{"formula": "Mg2AgGa7", "sg": "P-4m2", "xc": "r2SCAN", "interband contribution to ε2 at 3 eV": 18, "interband contribution to ε2 at 5 eV": 3.6}
{"formula": "Ba3(UO2)2(As2O7)(AsO4)2", "sg": "C2/c", "xc": "r2SCAN", "mean Bader atomic volume of barium [Å3]": 25.5, "mean Bader atomic volume of uranium [Å3]": 14.8, "mean Bader atomic volume of arsenic [Å3]": 7.7, "mean Bader atomic volume of oxygen [Å3]": 15.9}
{"formula": "Ba2LaNbO6", "sg": "C2/m", "case": "+2% uniaxial strain along [100], other dimensions held", "xc": "PBEsol", "wavenumber of the lowest-lying optical phonon at the Brillouin zone centre (negative if imaginary) [cm⁻¹]": 41.69}
{"formula": "Cu2Ag2Zn3", "sg": "C2/m", "xc": "r2SCAN", "remark": "metallic, and in good metals electrons carry most of the heat", "B/G ratio": 3.92, "compressional wave velocity [km/s]": 4.18, "sound velocity vT (shear mode) [km/s]": 1.82, "average elastic wave velocity vm [km/s]": 2.06, "Debye temp. [K]": 254, "glass limit of κ_lat [W/m-K]": 0.75}
{"formula": "NiPt2Zn", "sg": "Cmmm", "xc": "r2SCAN", "ρλ along the worst axis [×10⁻¹⁶ Ω m²]": 9.65, "current spin polarisation P [%]": 19}
{"formula": "Ga5AlAs2Sb4", "sg": "Pm", "case": "Sn replacing Al, 1 in 4", "xc": "HSE06", "calculated widest band gap in the vicinity of the Fermi level [eV]": 0.429, "calculated energy gap between occupied and unoccupied states [eV]": 0.000}
{"formula": "Ca5PbS6", "sg": "C2/m", "xc": "r²SCAN shifted to the HSE06 gap", "long-wavelength refractive index": 2.29, "ion-clamped dielectric constant": 5.24, "index of refraction at 589 nm": 2.40, "birefringence Δn at long wavelengths": 0.003, "refractive-index anisotropy at 589 nm": 0.004, "Abbe's number": 17}
{"formula": "LaMnCoP2", "sg": "I-4m2", "xc": "HSE06", "formation energy per atom [eV/atom]": -0.6}
{"formula": "NbPtCo2", "sg": "Amm2", "xc": "PBEsol", "formation energy per atom [eV/atom]": -0.4}
{"formula": "SnSe", "case": "sheet, +6% biaxial strain in its plane", "xc": "WC", "E_vac − E_VBM [eV]": 5.0}
{"formula": "ScRhF6", "sg": "R-3", "xc": "r2SCAN", "B/G ratio": 0.90, "compressional wave velocity [km/s]": 4.01, "sound velocity vT (shear mode) [km/s]": 2.69, "average elastic wave velocity vm [km/s]": 2.94, "Debye temp. [K]": 370, "glass limit of κ_lat [W/m-K]": 0.93}
{"formula": "ZnGa3Al4", "sg": "Imm2", "xc": "r2SCAN", "Zn 3d orbital occupancy per atom": 9.9, "normalized first moment of the occupied Zn 3d projected density of states about EF [eV]": -7.91, "Ga 4s orbital occupancy per atom": 1.2, "normalized first moment of the occupied Ga 4s projected density of states about EF [eV]": -5.84, "Ga 4p orbital occupancy per atom": 2.2, "normalized first moment of the occupied Ga 4p projected density of states about EF [eV]": -3.75}